Simulation summary

SevenNet-0 (machine-learned potential) gives lonsdaleite-type tin a cell volume V of 146.7 Å³ and a number of atoms in the cell of 4.